Computed values

Calculations on Zr24RuW7N48 (Cm) (species: N2, start: crystal) with r2SCAN meta-GGA yield a mass that it can give off as N2 of 15.8 %.